Calculated properties

TiTa2Te6 (C2/m, No. 12) was studied in r2SCAN+rVV10, where its ΔH_f equals -0.5 eV per atom.
NdCoAl4 (Pmma, No. 51) was studied in r2SCAN meta-GGA, where its ΔH_f equals -0.5 eV per atom.
Within DFT-LDA, NbMoN2 (P6_3/mmc, No. 194) is found to have a calculated E_g of 0.0 eV.
Within r2SCAN shifted to the HSE06 gap, Li3PaGe2Se6 (C2/m, No. 12) is found to have a refractive index along c* at a wavelength of 589 nm of 3.07, a n (E ∥ a, λ = 589 nm) of 3.63 and an index of refraction along b at a wavelength of 589 nm of 3.64.
Within r2SCAN meta-GGA, BaRuZnGa2 (P4/mmm) is found to have a ΔH_f of -0.5 eV per atom.
the (10-14) layered LiRhO2 surface (LiRhO2 termination above LiRhO2) was studied in r2SCAN meta-GGA, where its surface energy σ equals 1.3 J/m2.
Within r2SCAN meta-GGA, PdAg4Au4 (I4/mmm, No. 139) is found to have a partial DOS of Pd 4d states at E_F per eV and Pd atom of 0.21, a partial DOS of Ag 4d states at E_F per eV and Ag atom of 0.051 and a partial DOS of Au 5d states at E_F per eV and Au atom of 0.075.
Within r2SCAN meta-GGA, Ba2MgAl (Cmcm, No. 63) is found to have a V_zz(Al) of 0.52 ×10²¹ V/m² and a modulus of the aluminum nuclear quadrupole coupling e²Qq/h of 1.86 MHz.
C_N (next to 3 Hf and 3 Zr) in HfZr2NbN4 (R-3m, No. 166) (25% C doping) was studied in DFT (PBEsol), where its D(E) averaged from about 0.4 eV below to about 0.4 eV above E_F equals 0.302 states/eV per atom.
ordered MgI1.5Br0.5 (C2/m, No. 12) was studied in r2SCAN+rVV10 shifted to the HSE06 gap, where its long-wavelength refractive index equals 1.99, its optical permittivity ε_opt equals 3.97, its n at 589 nm equals 2.05, its birefringence in the long-wavelength limit equals 0.034, its birefringence Δn at 589 nm equals 0.039 and its constringence equals 26.
Within r2SCAN with spin–orbit coupling, holes in Mg4P6N12Te (I-43m) is found to have a peak τ-scaled power factor σS²/τ at 300 K of 8.2 ×10¹⁰ W/(m K² s), a peak τ-scaled power factor σS²/τ at 600 K of 9.9 ×10¹⁰ W/(m K² s) and a peak τ-scaled power factor σS²/τ at 900 K of 8.6 ×10¹⁰ W/(m K² s).
Within DFT (PBEsol), Cd substituting for Cu (site 2 of 2) in Tl3Cu3Ta2S8 (P1) (1 in 6) is found to have a total spin magnetic moment of the cell of 0.997 μ_B and a max. atomic spin moment m_s of 0.095 μ_B.
Within SevenNet-0 (machine-learned potential), RePt3 (P63/mmc) (remark: without LO-TO splitting) is found to have a highest phonon wavenumber at q = 0 (without LO–TO splitting) of 153 cm⁻¹.
C11H11Cl2N3O3 (P-1, No. 2) was studied in r2SCAN+rVV10, where its nitrogen 2p occupation number per atom equals 3.3, its normalized first moment of the occupied N 2p projected density of states about the VBM equals -5.73 eV, its chlorine 3p occupation number per atom equals 5.0 and its normalized first moment of the occupied Cl 3p projected density of states about the VBM equals -3.62 eV.
SrFeTeO6 (C2, No. 5) was studied in r2SCAN+U, where its E_VBM − E_VBM(opposite spin) equals 0.89 eV and its onset of opposite-spin states above the bottom of the conduction band equals 1.25 eV.
C4H3AgN2O (P2_1/c, No. 14) was studied in r2SCAN+rVV10, where its ω_max equals 3221 cm⁻¹, its mean phonon frequency equals 961 cm⁻¹, its first-moment Debye temperature equals 1843 K, its max. phononic bandgap width equals 1498 cm⁻¹, its E_ZPE equals 178.7 meV/atom and its gravimetric heat capacity at constant volume (298 K) equals 0.591 J g⁻¹ K⁻¹.
Hf6Zr3N (Cmc21) was studied in r2SCAN, with independent particles, where its film extinction coefficient at 365 nm equals 2.83 and its n_film(365 nm) equals 2.04.
CaIn2P2 (P6_3/mmc, No. 194) was studied in r2SCAN meta-GGA, where its n-type DOS effective mass equals 0.60 m0, its 300 K effective density of conduction-band states N_C equals 1.2e+19 cm⁻³, its energy difference between the first and second conduction bands equals 0.16 eV, its hole effective mass equals 0.22 m0, its density of states effective mass of holes equals 0.38 m0 and its valence band effective density of states N_v at 300 K equals 5.8e+18 cm⁻³.
Sr2SiTe2Se2 (P2_1/m, No. 11) (for T = 300 K) was studied in r2SCAN+rVV10, where its phononic part of the thermal conductivity equals 0.60 W m-1 K-1, its lattice thermal conductivity without isotope scattering equals 0.61 W m-1 K-1, its κ_lat (grain size 100 nm) equals 0.53 W m-1 K-1, its phonon thermal diffusivity equals 0.46 mm²/s, its isochoric heat capacity per unit volume equals 1.30 MJ/(m³ K) and its anharmonic linewidth/frequency (heat-capacity-weighted, %) equals 5.6.
cubic ZrMo2 (110) deposited on perovskite CaSnO3 (100) was studied in r2SCAN+rVV10 (remark: this method failed a lab check: work of separation), where its ideal work of separation (W_sep) equals 3.85 J/m2.
Within r2SCAN meta-GGA, ZnGa2ON2 (P3m1) (temperature: 300) is found to have a c-axis phonon thermal conductivity κ_ph at T = 300 K (Boltzmann transport equation, r²SCAN meta-GGA) of 28.45 W m-1 K-1.
Ga2Ge2O7 (P2_1/c, No. 14) was studied in r2SCAN meta-GGA, where its modulus of elasticity in shear equals 56.2 GPa, its Young's modulus E equals 146 GPa, its ν equals 0.29, its ρ_calc equals 5.02 g/cm3, its bulk modulus (K) equals 112 GPa and its A_U equals 0.24.
ordered TlTe0.5S0.5 (Fmmm, No. 69) (temperature: 300, bands: hse06, doping: 20) was studied in Boltzmann transport at a constant relaxation time (r2SCAN's bands fitted to HSE06's, with spin-orbit coupling), where its n-type Seebeck coefficient S (CRTA, n = 10²⁰ cm⁻³, T = 300 K) equals -52 μV/K, its electron conductivity effective mass m*_c (n = 10²⁰ cm⁻³, T = 300 K) equals 0.27 m0, its Fermi surface complexity factor at 300 K for an electron concentration of 10²⁰ cm⁻³ equals 1.6, its peak thermoelectric power factor (PF) for electrons at 300 K with a constant relaxation time of 10 fs equals 3.6 μW/(cm K²), its n-type PF_max (best axis, 300 K, τ = 10 fs) equals 4.1 μW/(cm K²) and its n-type power factor anisotropy at 300 K (best-axis peak over worst-axis value at the same doping) equals 1.4.
Within r2SCAN meta-GGA, Li4CaIn8 (I4/mmm, No. 139) is found to have a reflectance trough wavelength of 520 nm and a R_min at the reflectivity dip of 70 %.